First-principles data

TiNb4S4 (I4/m) by r2SCAN meta-GGA → volume of the conventional unit cell (Z = 2) 307.1 Å³
HfMoPb2S4 (P-6m2) by optB88-vdW → volume of the unit cell (8 atoms) 185.1 Å³
Cu2CdGeS2Se2 (Fmm2) by SG4 → conventional cell volume (Z = 4) 668.6 Å³, volume per atom 20.89 Å³
TbBe3P3 (R-3) by r2SCAN meta-GGA → volume of the unit cell (hexagonal axes, Z = 6) 686.7 Å³